orthorhombic TmMg$_{7}$(010) surface (No. 63) / r2SCAN meta-GGA (remark: on (010), next to Mg) / r2SCAN energy of H$_{2}$ fragments coadsorbed on neighboring sites 0.07 eV